Simulation summary

At the r2SCAN+U level, CrCoCuO₄ in #91 (temperature: 600 K) shows an intragrain lattice thermal conductivity along a for a grain size of 100 nm of 2.8 W/(m·K), a κ_L along b in a single 100 nm grain of 2.8 W/(m·K) and a single-grain lattice thermal conductivity κ_l (c axis, 100 nm grain) of 2.5 W/(m·K).
At the r²SCAN level, Ga₄Ir₂RuMg in #166 shows an imaginary part of the dielectric constant due to interband transitions at 0.5 eV of 12, an imaginary part of the dielectric constant due to interband transitions at 0.75 eV of 17, an imaginary part of the dielectric constant due to interband transitions at 1 eV of 24, an imaginary part of the dielectric constant due to interband transitions at 1.25 eV of 30, an imaginary part of the dielectric constant due to interband transitions at 1.5 eV of 24 and an imaginary part of the dielectric constant due to interband transitions at 2 eV of 22.
According to r2SCAN+U+rVV10, RbGeVI₆ in #149 has a magnetic moment of 0.22 μ_B/atom.
At the HSE level, S on O's site next to Si on Hf's site in monoclinic HfO2 in P21/c (remark: a level of S_O–Si_Hf may be missing) shows a binding energy (S_O⁰ + Si_Hf⁰ ⇌ (S_O–Si_Hf)⁰, positive means attraction) of 2.07 eV.
At the GGA-PBEsol level, PbAgSb in #216 shows a bulk modulus of 64 GPa.
According to r²SCAN, Au₃Ca₂Si in #8 has an elastic stiffness C11 of 119 GPa, an elastic stiffness C12 of 53.0 GPa, an elastic stiffness C13 of 56.9 GPa, an elastic stiffness C22 of 163 GPa, an elastic stiffness C23 of 56.5 GPa and an elastic stiffness C33 of 104 GPa.
At the r²SCAN level, Tb2CuGe6 in Amm2 shows a (ρλ)_max (worst transport axis) of 37.0 ×10⁻¹⁶ Ω m².
At the r²SCAN level, Al₄Ga₃Ba₂Ge in #115 shows a L* value of 81, a CIELAB a* of -1, a CIELAB b* of -2 and a CIE 1976 a,b chroma of 2.
According to r2SCAN+rVV10, Au₂Sr₂Sb in #71 has a calculated E_gap of 0.00 eV.
According to r²SCAN, YCo2Zn4 in I4/mmm (remark: metallic, and in good metals electrons carry most of the heat) has a B/G ratio of 1.87, a longitudinal speed of sound of 5.04 km s⁻¹, a shear wave velocity of 2.82 km s⁻¹, a mean sound speed of 3.14 km s⁻¹, a Debye temperature of 382 K and a minimum lattice thermal conductivity κ_min of 0.99 W/(m·K).
At the r²SCAN level, ZnAgPS₄ in #82 (temperature: 300 K) shows a Λ_median of heat-carrying phonons of 59 nm, a median velocity of the phonons responsible for heat conduction of 2.0 km s⁻¹ and a median heat-carrier lifetime of 28 ps.
At the r²SCAN level, Ru3GaGe2 in P212121 shows a modulus of elasticity in shear of 94 GPa and a Young's modulus of 243 GPa.
At the r²SCAN level, PdCaGe₂ in #71 shows an ω_p of 3.39 eV, a Fermi velocity v_F (rms) of 5.00 ×10⁵ m/s, a ρλ of 23.7 ×10⁻¹⁶ Ω m², a minimum unscreened plasma frequency of 2.06 eV, a highest plasma frequency ω_p in any direction of 4.75 eV and a resistivity–mean free path product along the best axis of 12.7 ×10⁻¹⁶ Ω m².
According to r²SCAN, PdPb₂O₆ in #58 has a valence-band separation E_v1 − E_v2 of 0.00 eV.
At the r²SCAN level, La2IrGa3 in Cm shows an imaginary part of the dielectric constant due to interband transitions at 3 eV of 13 and an imaginary part of the dielectric constant due to interband transitions at 5 eV of 8.7.
According to r²SCAN, Al₄AuMgGe₂ in #166 has an ω_p of 3.87 eV, a Fermi velocity v_F (rms) of 9.00 ×10⁵ m/s, a ρλ of 30.6 ×10⁻¹⁶ Ω m², a minimum unscreened plasma frequency of 3.26 eV, a highest plasma frequency ω_p in any direction of 4.14 eV and a resistivity–mean free path product along the best axis of 26.3 ×10⁻¹⁶ Ω m².